DFT results

r2SCAN meta-GGA predicts that beta-tin(II) tetraborate (at 600 K) has a κ_lat (a axis) of 2.7 W/(m K), a LTC along the b-axis of 4.7 W/(m K) and a κ_lat (c axis) of 4.5 W/(m K). r2SCAN meta-GGA predicts that AuGaS2 (space group Cc, No. 9) (at 300 K) has a κL of 2.8 W/(m K), a lattice thermal conductivity without isotope scattering of 2.8 W/(m K), a lattice thermal conductivity at a crystallite size of 100 nm of 1.6 W/(m K), a thermal diffusivity α (lattice only) of 1.6 mm²/s, a CV per unit volume of 1.71 MJ/(m³ K) and a specific-heat-weighted anharmonic phonon linewidth in percent of frequency of 1.7.